Computed values

We ran DFT (LDA) on the neutral zirconium vacancy in ordered Hf0.5Zr0.5Fe2 in F-43m, no. 216 (24-atom host supercell, chemical potentials taken from the elemental phases) (remark: doubtful: it includes the strain energy of another functional's geometry) and found that its defect formation enthalpy ΔH_f is 4.08 eV.

When the neutral zirconium vacancy in Zr3Al2O in P4132, no. 213 (under zirconium-rich conditions) is calculated with DFT (r2SCAN), the defect formation enthalpy ΔH_f is 2.23 eV.

When the neutral oxygen vacancy (site 2 of 4) in BaThP2O8 in C2/c, no. 15 (48-atom host supercell, chemical potentials taken from the elemental phases) is calculated with hybrid DFT (HSE06) (remark: doubtful: it includes the strain energy of another functional's geometry), the defect formation enthalpy ΔH_f is 4.93 eV.

We ran r²SCAN+D3(BJ)-ATM+SOC on a neutral Se vacancy (site 1 of 2) in a sheet of Zr3Se4Te2 (27-atom cell, from the pure elements) (remark: doubtful: it includes the strain energy of another functional's geometry) and found that its defect formation enthalpy ΔH_f is 3.34 eV.

When a neutral copper-on-aluminum antisite in Cu2GaAlTe4 in I-42m, no. 121 (32-atom host supercell, chemical potentials taken from the elemental phases) is calculated with DFT-PBEsol (remark: doubtful), the defect formation enthalpy ΔH_f is 0.88 eV.

When the neutral cadmium vacancy (site 1 of 4) in ordered CdS0.125Te0.875 in Amm2, no. 38 (32-atom host supercell, chemical potentials taken from the elemental phases) is calculated with DFT (r2SCAN) (remark: doubtful), the defect formation enthalpy ΔH_f is 2.92 eV.

When the neutral cesium vacancy in zero-dimensional perovskite Cs4PbBr6 (Wyckoff position 6a at (0, 0, 0.25), Cs-rich limit) is calculated with r²SCAN+rVV10, the defect formation enthalpy ΔH_f is 4.71 eV.

When the neutral germanium vacancy (site 2 of 8) in ordered Ge0.8Si0.2 in Cm, no. 8 (supercell of 50 atoms, under germanium-rich conditions) is calculated with DFT-PBEsol, the defect formation enthalpy ΔH_f is 2.57 eV.

We ran SCAN+rVV10 on a neutral hydrogen interstitial defect in Ca3AuIn3Ge2 in P31m, no. 157 (27-atom host supercell, chemical potentials taken from the elemental phases) (remark: doubtful: it includes the strain energy of another functional's geometry) and found that its defect formation enthalpy ΔH_f is 0.44 eV.

When the neutral hafnium vacancy in HfZrCSb in P-3m1, no. 164 (32-atom host supercell, chemical potentials taken from the elemental phases) is calculated with PET-OMAD-S (machine-learned potential), the defect formation enthalpy ΔH_f is 3.96 eV.

When a neutral Sb-on-N antisite in Ga4NP2Sb in P3m1 (32-atom cell, from the pure elements) is calculated with hybrid DFT (HSE06) (remark: doubtful: it includes the strain energy of another functional's geometry), the defect formation enthalpy ΔH_f is -1.19 eV.

We ran DFT (r2SCAN) on the neutral aluminum vacancy in Sr8Al7 in P213, no. 198 (Wyckoff position 12b (0.0, 0.33, 0.06), in the Al-rich limit) and found that its defect formation enthalpy ΔH_f is 1.13 eV.